Computed values

[HSE06+SOC] Ba2ZnBiSb (Cmc21), electrons: maximum power factor per unit relaxation time (PF/τ) for Seebeck magnitudes ≥ 100 μV/K at 300 K = 1.1 ×10¹⁰ W/(m K² s), maximum power factor per unit relaxation time (PF/τ) for Seebeck magnitudes ≥ 100 μV/K at 600 K = 8.9 ×10¹⁰ W/(m K² s)
[r2SCAN+SOC] Ba2InSbSe5 (Cmc21), mobile electrons: maximum power factor per unit relaxation time (PF/τ) for Seebeck magnitudes ≥ 100 μV/K at 300 K = 6.0 ×10¹⁰ W/(m K² s)